## CrNiRuGa [F-43m]
r2SCAN results
Cr–Ni nearest-neighbor distance: 2.54 Å
Cr–Ru nearest-neighbor distance: 2.54 Å
Ni–Ga nearest-neighbor distance: 2.54 Å